DFT results

Calculations on P3-VNaS2 with r2SCAN yield an isochoric heat capacity CV at T = 50 K of 16.8 J/(mol K), an isochoric heat capacity CV at T = 100 K of 51.2 J/(mol K), an isochoric heat capacity CV at T = 200 K of 81.6 J/(mol K), an isochoric heat capacity CV at T = 298 K of 90.8 J/(mol K), an isochoric heat capacity CV at T = 600 K of 97.6 J/(mol K) and an isochoric heat capacity CV at T = 1000 K of 98.8 J/(mol K).
With r2SCAN+rVV10, we obtain for GaCdSbS [R3m, #160] an isochoric heat capacity CV at T = 50 K of 35.6 J/(mol K), an isochoric heat capacity CV at T = 100 K of 64.4 J/(mol K), an isochoric heat capacity CV at T = 200 K of 87.2 J/(mol K), an isochoric heat capacity CV at T = 298 K of 93.6 J/(mol K), an isochoric heat capacity CV at T = 600 K of 98.0 J/(mol K) and an isochoric heat capacity CV at T = 1000 K of 99.2 J/(mol K).
With r2SCAN, we obtain for InCu4Sc [F-43m, #216] an isochoric heat capacity CV at T = 50 K of 42.0 J/(mol K), an isochoric heat capacity CV at T = 100 K of 97.8 J/(mol K), an isochoric heat capacity CV at T = 200 K of 132.6 J/(mol K), an isochoric heat capacity CV at T = 298 K of 141.6 J/(mol K), an isochoric heat capacity CV at T = 600 K of 147.6 J/(mol K) and an isochoric heat capacity CV at T = 1000 K of 148.8 J/(mol K).
Calculations on AlHg2AgS4 [I-42m, #121] with r2SCAN yield an isochoric heat capacity CV at T = 50 K of 73.6 J/(mol K), an isochoric heat capacity CV at T = 100 K of 117.6 J/(mol K), an isochoric heat capacity CV at T = 200 K of 164.8 J/(mol K), an isochoric heat capacity CV at T = 298 K of 181.6 J/(mol K), an isochoric heat capacity CV at T = 600 K of 194.4 J/(mol K) and an isochoric heat capacity CV at T = 1000 K of 197.6 J/(mol K).
With r2SCAN, we obtain for CrZrSi [Pnma, #62] an isochoric heat capacity CV at T = 50 K of 10.8 J/(mol K), an isochoric heat capacity CV at T = 100 K of 34.8 J/(mol K), an isochoric heat capacity CV at T = 200 K of 58.8 J/(mol K), an isochoric heat capacity CV at T = 298 K of 66.9 J/(mol K), an isochoric heat capacity CV at T = 600 K of 72.6 J/(mol K) and an isochoric heat capacity CV at T = 1000 K of 74.1 J/(mol K).
With r2SCAN, we obtain for CuYO3 [Pnma, #62] an isochoric heat capacity CV at T = 50 K of 11.5 J/(mol K), an isochoric heat capacity CV at T = 100 K of 37.0 J/(mol K), an isochoric heat capacity CV at T = 200 K of 76.5 J/(mol K), an isochoric heat capacity CV at T = 298 K of 97.0 J/(mol K), an isochoric heat capacity CV at T = 600 K of 116.5 J/(mol K) and an isochoric heat capacity CV at T = 1000 K of 121.5 J/(mol K).
With r2SCAN, we obtain for TiRb2Si3O9 [P6_3/m, #176] an isochoric heat capacity CV at T = 50 K of 54 J/(mol K), an isochoric heat capacity CV at T = 100 K of 116 J/(mol K), an isochoric heat capacity CV at T = 200 K of 202 J/(mol K), an isochoric heat capacity CV at T = 298 K of 255 J/(mol K), an isochoric heat capacity CV at T = 600 K of 330 J/(mol K) and an isochoric heat capacity CV at T = 1000 K of 356 J/(mol K).
With r2SCAN, we obtain for AlCmO3 [R-3c, #167] an isochoric heat capacity CV at T = 50 K of 0.42 k_B per atom, an isochoric heat capacity CV at T = 100 K of 0.88 k_B per atom, an isochoric heat capacity CV at T = 200 K of 1.72 k_B per atom, an isochoric heat capacity CV at T = 298 K of 2.24 k_B per atom, an isochoric heat capacity CV at T = 600 K of 2.77 k_B per atom and an isochoric heat capacity CV at T = 1000 K of 2.91 k_B per atom.
With r2SCAN, we obtain for ZrTaP3O12 [R3c, #161] an isochoric heat capacity CV at T = 50 K of 48 J/(mol K), an isochoric heat capacity CV at T = 100 K of 114 J/(mol K), an isochoric heat capacity CV at T = 200 K of 212 J/(mol K), an isochoric heat capacity CV at T = 298 K of 274 J/(mol K), an isochoric heat capacity CV at T = 600 K of 364 J/(mol K) and an isochoric heat capacity CV at T = 1000 K of 400 J/(mol K).
Calculations on BiYSe3 [R3m, #160] with r2SCAN+rVV10 yield an isochoric heat capacity CV at T = 50 K of 54.5 J/(mol K), an isochoric heat capacity CV at T = 100 K of 95.0 J/(mol K), an isochoric heat capacity CV at T = 200 K of 116.0 J/(mol K), an isochoric heat capacity CV at T = 298 K of 120.5 J/(mol K), an isochoric heat capacity CV at T = 600 K of 123.5 J/(mol K) and an isochoric heat capacity CV at T = 1000 K of 124.5 J/(mol K).
With r2SCAN+U, we obtain for CoNiCaF6 [P4_2nm, #102] an isochoric heat capacity CV at T = 50 K of 36.0 J/(mol K), an isochoric heat capacity CV at T = 100 K of 92.7 J/(mol K), an isochoric heat capacity CV at T = 200 K of 164.7 J/(mol K), an isochoric heat capacity CV at T = 298 K of 192.6 J/(mol K), an isochoric heat capacity CV at T = 600 K of 216.0 J/(mol K) and an isochoric heat capacity CV at T = 1000 K of 221.4 J/(mol K).
With r2SCAN, we obtain for Ir3Si4 [Pnma, #62] an isochoric heat capacity CV at T = 50 K of 30.8 J/(mol K), an isochoric heat capacity CV at T = 100 K of 75.6 J/(mol K), an isochoric heat capacity CV at T = 200 K of 129.5 J/(mol K), an isochoric heat capacity CV at T = 298 K of 150.5 J/(mol K), an isochoric heat capacity CV at T = 600 K of 168.0 J/(mol K) and an isochoric heat capacity CV at T = 1000 K of 172.2 J/(mol K).
With r2SCAN, we obtain for Sn2Pd2NbSc [Pmn2_1, #31] an isochoric heat capacity CV at T = 50 K of 40.8 J/(mol K), an isochoric heat capacity CV at T = 100 K of 96.6 J/(mol K), an isochoric heat capacity CV at T = 200 K of 132.6 J/(mol K), an isochoric heat capacity CV at T = 298 K of 141.6 J/(mol K), an isochoric heat capacity CV at T = 600 K of 147.6 J/(mol K) and an isochoric heat capacity CV at T = 1000 K of 148.8 J/(mol K).
Calculations on Mn4SiO7TeBr2 [P2_1/m, #11] with r2SCAN+U+rVV10 yield an isochoric heat capacity CV at T = 50 K of 76 J/(mol K), an isochoric heat capacity CV at T = 100 K of 159 J/(mol K), an isochoric heat capacity CV at T = 200 K of 250 J/(mol K), an isochoric heat capacity CV at T = 298 K of 297 J/(mol K), an isochoric heat capacity CV at T = 600 K of 348 J/(mol K) and an isochoric heat capacity CV at T = 1000 K of 364 J/(mol K).
Calculations on CaScB2O6 [R-3, #148] with r2SCAN yield an isochoric heat capacity CV at T = 50 K of 24 J/(mol K), an isochoric heat capacity CV at T = 100 K of 73 J/(mol K), an isochoric heat capacity CV at T = 200 K of 136 J/(mol K), an isochoric heat capacity CV at T = 298 K of 170 J/(mol K), an isochoric heat capacity CV at T = 600 K of 217 J/(mol K) and an isochoric heat capacity CV at T = 1000 K of 236 J/(mol K).
Calculations on ordered CdTe0.75Se0.25 [Pmm2, #25] with r2SCAN+rVV10 yield an isochoric heat capacity CV at T = 50 K of 25.4 J/(mol K), an isochoric heat capacity CV at T = 100 K of 40.0 J/(mol K), an isochoric heat capacity CV at T = 200 K of 47.0 J/(mol K), an isochoric heat capacity CV at T = 298 K of 48.6 J/(mol K), an isochoric heat capacity CV at T = 600 K of 49.6 J/(mol K) and an isochoric heat capacity CV at T = 1000 K of 49.8 J/(mol K).